At the HSE06 with spin-orbit coupling level, Hg2PoTe (P2/m, no. 10) shows an energy gap Eg from HSE06 with spin-orbit interaction of 0.04 eV, an E_inv (HSE06, negative for inverted bands) of 0.28 eV and a HSE06 topologically non-trivial gap of 0.00 eV.